DFT results

According to r2SCAN, P5 Y4 Zr1 (No. 139) has a mean Bader charge (Y) of 1.83 e, a mean Bader charge (Zr) of 1.86 e and a mean Bader charge (P) of -1.83 e.